DFT results

| formula | symmetry | case | functional | remark | result |
|---|---|---|---|---|---|
| tetragonal ordered ZnSe₀.₂₅S₀.₅Te₀.₂₅ | I4̄ | +1% biaxial strain parallel to (100) | PET-MAD-S 1.6 (machine-learned potential) | - | cell volume per atom 23 Å3/atom |
| CaRuSn | P4/nmm | - | r²SCAN | - | ħω_p (intraband, unscreened) 2.11 eV; lowest principal unscreened plasma frequency 1.25 eV; lowest volume plasmon energy Ep 12.74 eV; plasmonic quality factor −ε1/ε2 at 633 nm 0.00; percentage of solar radiation absorbed by an opaque slab 51 %; daylight transmission at 10 nm thickness 34 % |
| 4H-SiC | - | C-on-Si antisite next to Cl on the C site (CSi–ClC) | HSE06 | C_Si–Cl_C can rearrange into a lower defect | Eb for C_Si (q = 0) + Cl_C (q = +3) → (C_Si-Cl_C) (q = +3) (positive = bound) 1.54 eV; Eb for C_Si (q = 0) + Cl_C (q = +2) → (C_Si-Cl_C) (q = +2) (positive = bound) 2.45 eV; Eb for C_Si (q = 0) + Cl_C (q = +1) → (C_Si-Cl_C) (q = +1) (positive = bound) 2.64 eV; Eb for C_Si (q = 0) + Cl_C (q = 0) → (C_Si-Cl_C) (q = 0) (positive = bound) 2.53 eV |
| K4U3O10 | Cmmm | - | r2SCAN+U | - | cell volume per atom 17 Å3/atom |
| monoclinic manganese vanadium bromide (MnVBr₄) | P2/m | - | r2SCAN+U+rVV10 | - | ⟨μ_spin(Mn)⟩ including induced moments 5 μ_B; ⟨μ_spin(V)⟩ including induced moments 3 μ_B |
| trigonal Mg7 N3 Nb1 O6 Ti1 | P3m1 | - | r²SCAN | - | lowest principal plasma energy 0.01 eV; principal plasma energy ratio ħω_p,mid/ħω_p,max 1; fraction of incident solar radiation absorbed by a flat surface 67 %; light transmittance τv of a layer of thickness 200 nm under daylight illumination 1 %; plasmonic quality factor −ε1/ε2 at 555 nm 0.00; reflectance (555 nm) 19 % |
| monoclinic mercury tungsten chloride (HgWCl₆) | C2/m | - | r2SCAN+U+rVV10 | - | E_hull 93 meV/atom; crystallographic density Dx 4.72 g/cm^3 |
| hexagonal intermetallic Sc₃Ir₂In₃ | P6̄2m | (101̄0) surface | r2SCAN+rVV10 | - | surface formation energy 1.5 J/m² |